GeSi (P21) by self-consistent phonons (a learned potential corrected by r²SCAN, on DFT's structure as the potential relaxed it when warm) → vibrational entropy at 300 K by SCPH in a potential corrected to r2SCAN 49.6 J/(mol K), vibrational free energy at 300 K by SCPH in a potential corrected to r2SCAN 12.3 meV per atom, volume at 300 K by SCPH in a potential corrected to r2SCAN 21.50 Å³ per atom, anharmonicity σ at 300 K by SCPH in a potential corrected to r2SCAN 0.16
Hf3GeO8 (I-42m), temperature: 300 by self-consistent phonons (a learned potential corrected by r²SCAN, on DFT's structure as the potential relaxed it when warm) → vibrational entropy at 300 K by SCPH in a potential corrected to r2SCAN 220 J/(mol K), temperature from which it is stable by SCPH in a potential corrected to r2SCAN 0.0 K, anharmonicity σ, without zero-point motion, at 300 K by SCPH in a potential corrected to r2SCAN 0.18
AgZn2GaSe4 (I-42m) by self-consistent phonons (a learned potential corrected by r²SCAN, on DFT's structure as the potential relaxed it when warm) → vibrational entropy at 300 K by SCPH in a potential corrected to r2SCAN 306.4 J/(mol K), vibrational free energy at 300 K by SCPH in a potential corrected to r2SCAN -37.6 meV per atom, volume at 300 K by SCPH in a potential corrected to r2SCAN 23.95 Å³ per atom, anharmonicity σ at 300 K by SCPH in a potential corrected to r2SCAN 0.266
Ca2CdBi2 (Pm), temperature: 300 by self-consistent phonons (a learned potential corrected by r²SCAN+rVV10, on DFT's structure as the potential relaxed it when warm) → vibrational entropy at 300 K by SCPH in a potential corrected to r2SCAN 228.5 J/(mol K), anharmonicity σ, without zero-point motion, at 300 K by SCPH in a potential corrected to r2SCAN 0.26
CdAs4 (P41212), temperature: 300 by self-consistent phonons (a learned potential corrected by r²SCAN+rVV10, on DFT's structure as the potential relaxed it when warm) → vibrational entropy at 300 K by SCPH in a potential corrected to r2SCAN 192.5 J/(mol K), temperature from which it is stable by SCPH in a potential corrected to r2SCAN 0.0 K, anharmonicity σ, without zero-point motion, at 300 K by SCPH in a potential corrected to r2SCAN 0.22
ZrCu2Si2 (I4/mmm), temperature: 300 by self-consistent phonons (a learned potential corrected by r²SCAN, on DFT's structure as the potential relaxed it when warm) → vibrational entropy at 300 K by SCPH in a potential corrected to r2SCAN 133.5 J/(mol K), temperature from which it is stable by SCPH in a potential corrected to r2SCAN 0.0 K, anharmonicity σ, without zero-point motion, at 300 K by SCPH in a potential corrected to r2SCAN 0.18